formula; symmetry; functional; result
LuSbO4; P4/nbm; MACE-MPA-0 (machine-learned potential); cell volume V (12 atoms) 145.8 Å³
Lu2CoMnO6; P21/c; hybrid DFT (HSE06); cell volume V (20 atoms) 212.6 Å³
V2O5; I213; DFT (r2SCAN); "cell volume V 551.0 Å³; number of atoms in the cell 28"
ScCo; Pm-3m; DFT (r2SCAN); cell volume V (Z = 1) 30.90 Å³